[hybrid DFT (HSE06)] Na4BeGaGe4O12(OH) in P1: computed min. direct gap = 4.89 eV, computed band gap in the presence of spin-orbit coupling = 4.89 eV